First-principles data

Task: estimate the r2SCAN+rVV10 result for Cu2C4N2H3SCl [P-1, No. 2].
Answer: stiffness coefficient c44 7.3 GPa, stiffness coefficient c55 8.2 GPa, stiffness coefficient c66 14.7 GPa, stiffness coefficient c14 -0.3 GPa, stiffness coefficient c15 1.2 GPa and stiffness coefficient c16 -6.0 GPa

Q: What does r2SCAN+rVV10 give for C7H7CaNO6 [C2/c, No. 15]?
A: The stiffness coefficient c11 is 111 GPa, the stiffness coefficient c12 is 30.9 GPa, the stiffness coefficient c13 is 7.4 GPa, the stiffness coefficient c22 is 83.3 GPa, the stiffness coefficient c23 is 10.8 GPa and the stiffness coefficient c33 is 18.0 GPa.

Task: estimate the r2SCAN+U result for Sr7LaFe8O24 [Pm-3m].
Answer: stiffness coefficient c11 284 GPa, stiffness coefficient c12 111 GPa and stiffness coefficient c44 110 GPa

Q: What does r2SCAN+U give for BaFe(BO3)2 [P-1]?
A: The stiffness coefficient c11 is 202 GPa, the stiffness coefficient c12 is 66.6 GPa, the stiffness coefficient c13 is 67.0 GPa, the stiffness coefficient c22 is 211 GPa, the stiffness coefficient c23 is 73.1 GPa and the stiffness coefficient c33 is 96.4 GPa.

Task: estimate the r²SCAN result for Rb3Ba2NpO6 [C2/m, No. 12].
Answer: stiffness coefficient c46 -0.5 GPa

Task: estimate the r²SCAN result for Ga4Sb2O9 [Pbam, No. 55].
Answer: stiffness coefficient c11 154 GPa, stiffness coefficient c12 79.1 GPa, stiffness coefficient c13 66.3 GPa, stiffness coefficient c22 151 GPa, stiffness coefficient c23 76.6 GPa and stiffness coefficient c33 233 GPa

Task: estimate the r²SCAN result for Sr6ZnRu2O12 [C2/m, No. 12].
Answer: stiffness coefficient c46 0.1 GPa

Q: What does r2SCAN+rVV10 give for K5CuSb2 [R-3m, No. 166]?
A: The stiffness coefficient c11 is 35.6 GPa, the stiffness coefficient c12 is 13.8 GPa, the stiffness coefficient c13 is 4.4 GPa, the stiffness coefficient c33 is 49.8 GPa, the stiffness coefficient c44 is 1.7 GPa and the stiffness coefficient c14 is 2.2 GPa.

Task: estimate the r²SCAN result for Y6CO2N2 [C2/m].
Answer: stiffness coefficient c46 0.0 GPa

Task: estimate the r²SCAN result for Zr3NiPt2Al3 [P-62m, No. 189].
Answer: stiffness coefficient c11 261 GPa, stiffness coefficient c12 93.5 GPa, stiffness coefficient c13 130 GPa, stiffness coefficient c33 219 GPa and stiffness coefficient c44 100 GPa

Q: What does r2SCAN+rVV10 give for KSmSe2 [R-3m, No. 166]?
A: The stiffness coefficient c11 is 83.7 GPa, the stiffness coefficient c12 is 22.0 GPa, the stiffness coefficient c13 is 23.6 GPa, the stiffness coefficient c33 is 62.0 GPa, the stiffness coefficient c44 is 27.4 GPa and the stiffness coefficient c14 is 10.3 GPa.

Q: What does r2SCAN+U+rVV10 give for CrTa2F12 [P-1, No. 2]?
A: The stiffness coefficient c45 is -0.7 GPa, the stiffness coefficient c46 is 1.2 GPa and the stiffness coefficient c56 is -4.3 GPa.

Q: What does r²SCAN give for Sc3RhO [Cmcm]?
A: The stiffness coefficient c44 is 25.6 GPa, the stiffness coefficient c55 is 73.9 GPa and the stiffness coefficient c66 is 58.5 GPa.

Task: estimate the r²SCAN result for Sc2AgAl3 [Fmmm].
Answer: stiffness coefficient c44 70.7 GPa, stiffness coefficient c55 63.7 GPa and stiffness coefficient c66 66.9 GPa

Task: estimate the r²SCAN result for GdZnGe [P63/mmc].
Answer: stiffness coefficient c11 180 GPa, stiffness coefficient c12 47.5 GPa, stiffness coefficient c13 51.1 GPa, stiffness coefficient c33 107 GPa and stiffness coefficient c44 70.0 GPa

Task: estimate the r²SCAN result for Ta2CAs [R3m, No. 160].
Answer: stiffness coefficient c11 368 GPa, stiffness coefficient c12 118 GPa, stiffness coefficient c13 186 GPa, stiffness coefficient c33 407 GPa, stiffness coefficient c44 168 GPa and stiffness coefficient c14 -14.3 GPa

Q: What does r²SCAN give for Y2ScAuC [P4/mmm, No. 123]?
A: The stiffness coefficient c11 is 162 GPa, the stiffness coefficient c12 is 64.8 GPa, the stiffness coefficient c13 is 45.8 GPa, the stiffness coefficient c33 is 199 GPa, the stiffness coefficient c44 is 49.9 GPa and the stiffness coefficient c66 is 43.9 GPa.

Q: What does r²SCAN give for YCu6O8Cl [Fm-3m, No. 225]?
A: The stiffness coefficient c11 is 220 GPa, the stiffness coefficient c12 is 126 GPa and the stiffness coefficient c44 is 60.7 GPa.

Task: estimate the r²SCAN result for La2PdPt3P4 [P-4m2].
Answer: stiffness coefficient c11 220 GPa, stiffness coefficient c12 110 GPa, stiffness coefficient c13 108 GPa, stiffness coefficient c33 242 GPa, stiffness coefficient c44 71.1 GPa and stiffness coefficient c66 50.6 GPa

Q: What does r2SCAN+rVV10 and r2SCAN give for CuAlGeTe4 [I-4, No. 82]?
A: The stiffness coefficient c11 is 60.8 GPa, the stiffness coefficient c12 is 30.6 GPa, the stiffness coefficient c13 is 28.6 GPa, the stiffness coefficient c33 is 58.5 GPa, the stiffness coefficient c44 is 30.3 GPa and the stiffness coefficient c66 is 34.6 GPa.

Task: estimate the r²SCAN result for Ca3InAl [Cmcm].
Answer: stiffness coefficient c11 64.4 GPa, stiffness coefficient c12 25.2 GPa, stiffness coefficient c13 -0.1 GPa, stiffness coefficient c22 37.3 GPa, stiffness coefficient c23 25.9 GPa and stiffness coefficient c33 65.0 GPa

Q: What does r2SCAN+rVV10 give for Ba2SrCa3Te6 [C2/m, No. 12]?
A: The stiffness coefficient c44 is 36.0 GPa, the stiffness coefficient c55 is 19.4 GPa, the stiffness coefficient c66 is 17.2 GPa, the stiffness coefficient c15 is 8.1 GPa, the stiffness coefficient c25 is -4.7 GPa and the stiffness coefficient c35 is -4.6 GPa.

Task: estimate the r²SCAN result for SrMg5Al2 [Immm, No. 71].
Answer: stiffness coefficient c11 60.2 GPa, stiffness coefficient c12 20.8 GPa, stiffness coefficient c13 29.5 GPa, stiffness coefficient c22 90.3 GPa, stiffness coefficient c23 13.4 GPa and stiffness coefficient c33 72.6 GPa

Task: estimate the r²SCAN result for Sc3TeSe [P21/m, No. 11].
Answer: stiffness coefficient c46 -1.7 GPa

Task: estimate the r²SCAN result for V5Cr4Pd [P4/mmm, No. 123].
Answer: stiffness coefficient c11 247 GPa, stiffness coefficient c12 69.6 GPa, stiffness coefficient c13 87.2 GPa, stiffness coefficient c33 246 GPa, stiffness coefficient c44 41.8 GPa and stiffness coefficient c66 35.0 GPa

Q: What does r²SCAN give for LiVO2(TeO3) [P212121, No. 19]?
A: The stiffness coefficient c44 is 31.7 GPa, the stiffness coefficient c55 is 41.5 GPa and the stiffness coefficient c66 is 30.2 GPa.

Task: estimate the r²SCAN result for CaMgCu10 [Pmmm, No. 47].
Answer: stiffness coefficient c11 210 GPa, stiffness coefficient c12 81.7 GPa, stiffness coefficient c13 75.6 GPa, stiffness coefficient c22 167 GPa, stiffness coefficient c23 74.9 GPa and stiffness coefficient c33 165 GPa

Q: What does r²SCAN give for Zn2Ga5Al2 [P-1]?
A: The stiffness coefficient c44 is 10.1 GPa, the stiffness coefficient c55 is 14.3 GPa, the stiffness coefficient c66 is 21.4 GPa, the stiffness coefficient c14 is -2.7 GPa, the stiffness coefficient c15 is 3.3 GPa and the stiffness coefficient c16 is -0.7 GPa.

Task: estimate the r²SCAN result for TlGe3TaO9 [P-6c2].
Answer: stiffness coefficient c11 120 GPa, stiffness coefficient c12 30.3 GPa, stiffness coefficient c13 58.1 GPa, stiffness coefficient c33 173 GPa and stiffness coefficient c44 29.0 GPa

Q: What does r²SCAN give for Nd3FeGaS7 [P63, No. 173]?
A: The stiffness coefficient c11 is 102 GPa, the stiffness coefficient c12 is 41.0 GPa, the stiffness coefficient c13 is 48.9 GPa, the stiffness coefficient c33 is 82.2 GPa and the stiffness coefficient c44 is 34.2 GPa.

Q: What does r2SCAN+U give for Sr4LaTi5O15 [C2/m, No. 12]?
A: The stiffness coefficient c46 is 0.9 GPa.

Q: What does r²SCAN give for La2Zn2In [Cmmm]?
A: The stiffness coefficient c44 is 36.3 GPa, the stiffness coefficient c55 is 33.0 GPa and the stiffness coefficient c66 is 35.0 GPa.